DFT results

crystal	space group	theory	result
hexagonal Sr$_{2}$Zn$_{2}$HgAl	P-6m2	AM05	unit-cell volume (6 atoms) 149.5 Å³
rhombohedral Ga$_{7}$P$_{2}$Bi$_{2}$Sb$_{3}$	R3m	PET-MAD-S 1.6 (machine-learned potential)	unit-cell volume (hexagonal axes) 1143 Å³; number of formula units Z 3
triclinic Cu$_{5}$Te$_{2}$F	P1	r²SCAN+rVV10	unit-cell volume 819.8 Å³; number of formula units Z 6; volume per atom 17.08 Å³
α-Nb$_{2}$C	Pnma	BLYP	unit-cell volume (12 atoms) 175.6 Å³
alpha-Mg$_{3}$Bi$_{2}$	P-3m1	vdW-DF3-opt2	unit-cell volume 140.2 Å³; number of formula units Z 1
orthorhombic B$_{2}$PN	Amm2	LDA	unit-cell volume (8 atoms) 94.29 Å³
monoclinic ZnWSe$_{4}$	P2/c	PET-OMAD-S (machine-learned potential)	unit-cell volume (Z = 2) 262.2 Å³
hexagonal Ga$_{2}$SeS	P-6m2	PBE+D3(BJ)	unit-cell volume 185.9 Å³; number of formula units Z 2
tetragonal HoRuAsO	P4/nmm	r²SCAN	unit-cell volume 128.7 Å³; number of atoms in the cell 8; volume per atom 16.09 Å³
hexagonal LiNi$_{2}$Sn$_{3}$	P-6m2	PBEsol	unit-cell volume (Z = 1) 109.3 Å³; volume per atom 18.22 Å³
trigonal WSeS	P-3m1	r²SCAN+rVV10	unit-cell volume (6 atoms) 116.3 Å³
tetragonal B$_{2}$PAs	P-4m2	GFN1-xTB (tight binding)	unit-cell volume (Z = 1) 50.13 Å³
tetragonal SrMg$_{4}$Ge$_{2}$	P4$_{2}$/mnm	r²SCAN	unit-cell volume 321.6 Å³; number of formula units Z 2
trigonal RbAgSiF$_{6}$	P312	SevenNet-0+D3(BJ) (machine-learned potential)	unit-cell volume (Z = 1) 154.8 Å³
Sc2CI2	P-3m1	HSE06+D3(BJ)	unit-cell volume (Z = 1) 109.4 Å³
cubic TaFeRuGe	F-43m	r²SCAN	unit-cell volume 224.3 Å³; number of atoms in the cell 16; volume per atom 14.02 Å³
rhombohedral Pb$_{8}$Si$_{7}$C	R3m	PBEsol	unit-cell volume (hexagonal axes, 48 atoms) 1346 Å³; volume per atom 28.04 Å³
monoclinic In$_{3}$AlSb$_{4}$	P2/m	SCAN+rVV10	unit-cell volume 211.8 Å³; number of formula units Z 1; volume per atom 26.47 Å³
trigonal SrCd$_{2}$P$_{2}$	P-3m1	PBE	unit-cell volume 121.6 Å³; number of formula units Z 1
hexagonal AlBAs$_{2}$	P-6m2	PBE+D3(BJ)	unit-cell volume 83.96 Å³; number of formula units Z 1
triclinic Ag$_{16}$Cd$_{7}$TcSi$_{8}$O$_{32}$	P1	r²SCAN	unit-cell volume (64 atoms) 858.9 Å³; volume per atom 13.42 Å³
La₃NTl	#221	PBEsol	unit-cell volume (5 atoms) 129.7 Å³
rhombohedral Tl$_{3}$AsSe$_{3}$	R3m	LDA	unit-cell volume (hexagonal axes, Z = 3) 564.0 Å³
PtSbTe	P3m1	rev-vdW-DF2	unit-cell volume 74.07 Å³; number of formula units Z 1; volume per atom 24.69 Å³
rhombohedral Mg$_{3}$V$_{2}$O$_{8}$	R-3m	PBEsol	unit-cell volume (hexagonal axes, 39 atoms) 427.5 Å³
Gd2Sn2O7	C2/m	rigid-ion Morse (force field)	unit-cell volume 363.6 Å³; number of atoms in the cell 22
hexagonal SrPd$_{2}$Zn$_{3}$	P6/mmm	r²SCAN	unit-cell volume (Z = 1) 109.9 Å³; volume per atom 18.32 Å³
trigonal LaSc$_{2}$LuO$_{6}$	P3m1	LDA	unit-cell volume (Z = 1) 122.4 Å³
tetragonal Cu$_{16}$MgFe$_{7}$Sn$_{8}$Se$_{32}$	I-42m	r²SCAN	unit-cell volume 2959 Å³; number of formula units Z 2; volume per atom 23.12 Å³
monoclinic InGeP	Cm	PBEsol	unit-cell volume (12 atoms) 242.7 Å³
CoPd5	P-62m	MEAM (force field)	unit-cell volume 83.71 Å³; number of atoms in the cell 6; volume per atom 13.95 Å³
rock-salt HfC	-	PBEsol	unit-cell volume (Z = 4) 97.66 Å³